crystal	symmetry	theory	400–700 nm absorption cross section per volume of a sphere in water in the small-particle limit [μm²/μm³]	700–1350 nm absorption cross section per volume of a sphere in water in the small-particle limit [μm²/μm³]
Pd8P2S	C2/m	r2SCAN	18	6.0
La2Rh2Cd	P4/mbm	r2SCAN	16	4.5
Al4AuPd3Y2	P-4m2	r2SCAN	34	4.5
Co2La3Sn7	Cmmm	r2SCAN	14	5.1
AlLu	Pbcm	r2SCAN	17	4.6
CaHf2N3	Immm	r2SCAN	12	12
Bi2Li3Pr	P-3m1	r2SCAN	11	2.8
B2 CdSc	-	r2SCAN	21	6.3